Simulation summary

formula & space group & theory & remark & result \\
\hline
ScPtCu4 & F-43m & PET-OMat-S (machine-learned potential) & - & cell volume 328.3 Å³; number of formula units Z 4 \\
NbMoV8Si6 & I-42m, #121 & PBEsol & - & unit cell volume (32 atoms) 422.8 Å³ \\
Ni2SiO4 olivine & - & r2SCAN+U & - & unit cell volume (Z = 4) 284.2 Å³; volume per atom 10.15 Å³ \\
Zr2TiIn2 & C2/m, #12 & r2SCAN & - & volume of the unit cell 214.7 Å³; number of formula units Z 2 \\
Cs2Na3LiF6 & C2, #5 & PBEsol & - & conventional cell volume (24 atoms) 391.6 Å³; volume per atom 16.32 Å³ \\
spessartine (Mn3Al2Si3O12) & - & revPBE & - & cell volume V 1648 Å³; number of atoms in the cell 160; volume per atom 10.30 Å³ \\
Ni4CoAu2In3 & Pm, #6 & r2SCAN & - & unit cell volume 161.8 Å³; number of formula units Z 1; volume per atom 16.18 Å³ \\
DyNiSi2 & Cmcm, #63 & MACE-MPA-0 (machine-learned potential) & not the ground state & conventional cell volume (16 atoms) 261.5 Å³; volume per atom 16.35 Å³ \\
zinc-blende GaN & F-43m, #216 & PET-OMAD-S+D3(BJ) (machine-learned potential) & - & unit cell volume 89.49 Å³; number of atoms in the cell 8 \\
fcc Co & - & LDA & - & unit cell volume (4 atoms) 40.12 Å³; volume per atom 10.03 Å³ \\
Y3Sc3In2N8 & P2/m, #10 & PET-OMAD-S+D3(BJ) (machine-learned potential) & - & unit cell volume (Z = 1) 198.0 Å³ \\
VReSb4 & Cm, #8 & r2SCAN & - & conventional cell volume 250.9 Å³; number of atoms in the cell 12 \\
RuIr3Ni4Ge4 & P3m1, #156 & PET-OMat-S (machine-learned potential) & - & conventional cell volume (12 atoms) 163.7 Å³ \\
CsY4Se5 & P-6m2, #187 & r2SCAN+rVV10 & - & conventional cell volume (10 atoms) 266.9 Å³ \\
Sc6UO12 & R-3 & r2SCAN & - & unit-cell volume (hexagonal axes) 682.6 Å³; number of formula units Z 3 \\
IrPtCu6 & P4/mmm & r2SCAN+SOC & - & unit cell volume 98.90 Å³; number of atoms in the cell 8 \\